Calculated properties

According to r²SCAN+rVV10, an Ag (001) coating on corundum-structured Ga₂O₃ (01−12) (remark: this method failed a lab check: a work of adhesion's change between two substrates) has a work of separation of 1.03 J m-2, a work of adhesion Wad (at most 2γ_metal) of 1.03 J m-2 and a wetting angle of 102 degrees.
At the r²SCAN+rVV10 level, Pm-3m HfRu(111) on R-3m Pt3Te4(0001) shows a work of separation of 2.42 J m-2, a closest atomic contact across the interface of 2.60 Å and a Φ(HfRu) − Φ(Pt₃Te₄) of -0.55 eV.
According to r²SCAN+rVV10, orthorhombic ZrSi (010) on top of hexagonal Pt₂Si₃ (10-10) has a work of separation of 2.20 J m-2, a closest atomic contact across the interface of 2.25 Å and a Φ(ZrSi) − Φ(Pt₂Si₃) of -0.432 eV.
According to r²SCAN+rVV10, cubic ThRh₃ (100) on top of orthorhombic SrNbO₃ (010) has a work of separation of 3.54 J m-2, a closest atomic contact across the interface of 2.18 Å and a Φ(ThRh₃) − Φ(SrNbO₃) of 2.90 eV.